Simulation summary

RPA@r²SCAN gives SrCaAg2Cu2Si4 (space group No. 21) an energy of mixing from SrAgCuSi2 and CaAgCuSi2 in the I-4m2 structure of 2.255 meV/atom.